Task: estimate the DFT-PBEsol result for SrCaPI (R3m).
Answer: mean atomic volume 31.0 A^3/atom

Task: estimate the DFT-r2SCAN result for GdTaO4 (Cmc21).
Answer: energy above hull (E_hull) 70 meV atom⁻¹, cohesive energy Ec 7.33 eV per atom, calculated density 8.42 g/cm3 and formation energy with SOC -3.439 eV per atom

Q: What does r2SCAN+U give for Cr7TiO12 (P1)?
A: The μ0M is 0.12 T.

Q: What does DFT-r2SCAN give for SrAu5Ge2 (Immm)?
A: The volume-normalized absorption cross section of a small nanosphere in water (400–700 nm) is 20 μm²/μm³ and the volume-normalized absorption cross section of a small nanosphere in water (700–1350 nm) is 5.9 μm²/μm³.

Q: What does DFT-r2SCAN give for the ScAl3/SiGe(001) interface?
A: The interfacial energy is 0.45 J m-2.

Task: estimate the r2SCAN+U result for CuCoF6 (P-1).
Answer: μ0M 0.25 T

Task: estimate the DFT-r2SCAN result for Gd4Al4O11 (Pm).
Answer: effective density of states in the valence band at 300 K 1.7e+19 cm⁻³ and magnitude of the VBM offset between spin channels 0.04 eV

Q: What does r2SCAN + SOC give for positive charge carriers (holes) in SrAg2GeSeS3 (P1) (remark: The undoped crystal's own electrons and holes change the coefficient by 10 μV/K or more up to 10¹⁸ per cm³ at 900 K, and the second set's often at heavier doping and lower temperature too. Those values hang on the gap, and on giving electrons and holes the same relaxation time. r2SCAN usually makes a gap too narrow. HSE06 gives these bands a gap of 1.25 eV)?
A: The 900 K Seebeck coefficient when doped to 1e+18 carriers per cubic centimeter is 372 μV/K, the 900 K Seebeck coefficient when doped to 1e+19 carriers per cubic centimeter is 342 μV/K and the 900 K Seebeck coefficient when doped to 1e+20 carriers per cubic centimeter is 162 μV/K.

Task: estimate the DFT-r2SCAN result for SrB2Se4 (Cc) (remark: signs depend on the cell's orientation).
Answer: piezoelectric strain tensor component d11 -0.3 pC/N, piezoelectric strain tensor component d12 -4.1 pC/N, piezoelectric strain tensor component d13 -0.3 pC/N, piezoelectric strain tensor component d15 16.2 pC/N, piezoelectric strain tensor component d24 -2.9 pC/N and piezoelectric strain tensor component d26 -32.1 pC/N

Task: estimate the DFT-HSE06 result for MoMnCrO6 (P312) (remark: not the ground state).
Answer: largest atomic spin magnetic moment 3.501 Bohr magnetons

Task: estimate the DFT-r2SCAN result for a randomly mixed alloy of In6W0.5Te0.5O12 (R-3).
Answer: average W–O bond length 1.93 Å and average Te–O bond length 1.94 Å

Q: What does DFT-r2SCAN give for NaNpTiO5 (C2/c)?
A: The magnetic moment at the Np site is 1.79 Bohr magnetons.

Q: What does DFT-HSE06 give for Al_{Si}-B_{C} in zinc-blende carborundum (remark: shallow levels aren't counted)?
A: The upper limit of the stable charge-state range is 0 e and the q_min (most negative stable charge) is -2 e.

Task: estimate the r2SCAN + SOC result for Bi2O2Se (bismuth oxyselenide) (I4/mmm) (remark: The undoped crystal's own electrons and holes change the coefficient by 10 μV/K or more up to 10¹⁸ per cm³ at 600 K and up to 10¹⁹ at 900 K, and the second set's often at heavier doping and lower temperature too. Those values, of which some even have their sign reversed, hang on the gap, and on giving electrons and holes the same relaxation time. r2SCAN usually makes a gap too narrow. HSE06 gives these bands a gap of 0.82 eV).
Answer: σ/τ (undoped, 600 K) 0.038 ×10¹⁸ per Ω m s and σ/τ (undoped, 900 K) 0.43 ×10¹⁸ per Ω m s

Task: estimate the MACE-MPA-0 (machine-learned potential) result for Ti6Ga2C (P-62m).
Answer: elastic modulus C44 73.32 GPa, ν_VRH 0.289, polycrystalline longitudinal sound velocity 6.067 km/s, transverse acoustic velocity vT in polycrystalline form 3.303 km/s and Debye temperature derived from elastic moduli 448.6 K

Task: estimate the DFT-r2SCAN result for Ba6PtAu2S (R3).
Answer: ħω_p 1.17 eV, rms Fermi velocity ⟨v_F²⟩^(1/2) 2.18 ×10⁵ m/s, ρλ 83.1 ×10⁻¹⁶ Ω m², minimum plasma frequency 1.10 eV, ωp,max 1.31 eV and electrical resistivity times electron mean free path (ρ·λ) for transport along the best axis 69.3 ×10⁻¹⁶ Ω m²